r²SCAN, harmonic, at constant volume gives orthorhombic Sc₂Pt₅Al (Pbam, orthorhombic) a molar heat capacity at constant volume at 298 K (harmonic, r²SCAN) of 188.0 J/(mol K). r²SCAN+U, harmonic gives delafossite copper indium oxide (CuInO2) (R3̄m, rhombohedral) an ω_upper/ω_lower of the lowest-lying phonon gap (r2SCAN+U, 1 if none) of 1.11, a vibrational zero-point energy at the r2SCAN+U level of 57.7 meV/atom and a vibrational contribution to the entropy at T = 298 K from r2SCAN with a Hubbard U correction of 96.4 J/(mol K). r²SCAN predicts that monoclinic Ca₈Cu₂In (C2/m, monoclinic) has a ΔE_hull of 83 meV/atom, a cohesive energy Ec of 2.54 eV per atom, a total density of states (TDOS) at EF of 0.60 per eV per atom, a band value of the electronic specific heat coefficient of 15.6 mJ/(mol K²) and a ρ of 2.66 g/cm^3. r²SCAN+rVV10 predicts that tetragonal SrZrSb (P4/nmm, tetragonal) has a ΔE_hull of 87 meV/atom, a cohesive energy Ec of 4.45 eV per atom, a total density of states (TDOS) at EF of 0.33 per eV per atom, a band value of the electronic specific heat coefficient of 2.31 mJ/(mol K²), a ρ of 5.72 g/cm^3 and a ΔEf with SOC of -0.876 eV per atom. r²SCAN gives tetragonal Pt₂ZnIn (P4/mmm, tetragonal) a ΔE_hull of 107 meV/atom, a cohesive energy Ec of 4.33 eV per atom, a total density of states (TDOS) at EF of 0.33 per eV per atom, a band value of the electronic specific heat coefficient of 3.12 mJ/(mol K²), a ρ of 14.97 g/cm^3 and a ΔEf with SOC of -0.486 eV per atom. PBEsol+DMFT gives orthorhombic NbWCo₆ (Pmm2, orthorhombic) an electronic specific heat coefficient of 46.160 mJ/(mol K²). r²SCAN gives monoclinic HfSi₂O₆ (C2/c, monoclinic) a vibrational entropy at 50 K of 9.0 J/(mol K), a vibrational entropy at 100 K of 32.4 J/(mol K), a vibrational entropy at 200 K of 88.2 J/(mol K), a vibrational entropy at 298 K of 138.6 J/(mol K), a vibrational entropy at 600 K of 258.3 J/(mol K) and a vibrational entropy at 1000 K of 361.8 J/(mol K). In experiments on NaClO4·H2O (C2/c), the standard entropy is 191 J/(mol K) for NaClO4(H2O) (298 K). r²SCAN gives monoclinic NaClO₄·H₂O (C2/c, monoclinic) a vibrational entropy at 50 K of 27.9 J/(mol K), a vibrational entropy at 100 K of 68.4 J/(mol K), a vibrational entropy at 200 K of 133.2 J/(mol K), a vibrational entropy at 298 K of 182.7 J/(mol K), a vibrational entropy at 600 K of 294.3 J/(mol K) and a vibrational entropy at 1000 K of 390.6 J/(mol K).